DFT results

tetragonal Ag<sub>3</sub>CuS<sub>2</sub> (I4<sub>1</sub>/a, #88) by DFT-r2SCAN => shear elastic modulus 10 GPa, tensile modulus 28 GPa
monoclinic Li<sub>2</sub>CdSnS<sub>4</sub> (C2, #5) by r²SCAN+rVV10 => shear elastic modulus 13 GPa, tensile modulus 33 GPa
orthorhombic Cd<sub>2</sub>GeP<sub>4</sub> (Pnma, #62) by DFT-r2SCAN => shear elastic modulus 28 GPa, tensile modulus 74 GPa
tetragonal LaRuSi (P4/nmm, #129) by DFT-r2SCAN => shear elastic modulus 40.8 GPa, tensile modulus 103 GPa, Poisson ratio 0.26, mass per unit volume 6.86 g/cm^3, modulus of hydrostatic compression 57.6 GPa, universal anisotropy index A^U 2.8
orthorhombic Y<sub>3</sub>C (Immm, #71) by r²SCAN+D4 => shear elastic modulus 38 GPa, tensile modulus 94 GPa
Mg7CrS8 (I4/mmm) by DFT-r2SCAN => shear elastic modulus 55 GPa, tensile modulus 135 GPa
BiKF4 (P4/mmm) by DFT-r2SCAN => shear elastic modulus 30 GPa, tensile modulus 77 GPa
trigonal NiGa<sub>2</sub>Se<sub>4</sub> (P-3m1, #164) by r²SCAN+rVV10 => shear elastic modulus 23.4 GPa, tensile modulus 58.8 GPa, Poisson ratio 0.26, mass per unit volume 5.42 g/cm^3, modulus of hydrostatic compression 36.6 GPa, universal anisotropy index A^U 1.9
CuBS2 (I-42d) by DFT-r2SCAN => shear elastic modulus 69.4 GPa, tensile modulus 175 GPa, Poisson ratio 0.26, mass per unit volume 4.09 g/cm^3, modulus of hydrostatic compression 123 GPa, universal anisotropy index A^U 0.56
tetragonal La<sub>2</sub>MgSi<sub>2</sub> (P4/mbm, #127) by DFT-r2SCAN => shear elastic modulus 45.4 GPa, tensile modulus 111 GPa, Poisson ratio 0.22, mass per unit volume 4.66 g/cm^3, modulus of hydrostatic compression 64.4 GPa, universal anisotropy index A^U 1.0
orthorhombic Y<sub>2</sub>CoS (Cmcm, #63) by DFT-r2SCAN => shear elastic modulus 48.8 GPa, tensile modulus 122 GPa, Poisson ratio 0.25, mass per unit volume 5.22 g/cm^3, modulus of hydrostatic compression 80.5 GPa, universal anisotropy index A^U 0.30
cubic Cs<sub>2</sub>KAsF<sub>6</sub> (Fm-3m, #225) by DFT-r2SCAN => shear elastic modulus 17 GPa, tensile modulus 45 GPa